Simulation summary

Task: estimate the r2SCAN result for the samarium zirconium fluoride SmZrF7 (P21/c) (remark: 4f moments left out).
Answer: net magnetic moment 0.00 μB per atom

Q: What does r2SCAN give for BaCoOS (Cmcm)?
A: The net magnetic moment is 0.00 μB per atom.

Q: What does vdW-DF3-opt2 give for YSe2S (Cmcm)?
A: The net magnetic moment is 0.00 μB per atom.

Task: estimate the r2SCAN result for Cu2ZrGeS4 (Cm).
Answer: net magnetic moment 0.00 μB per atom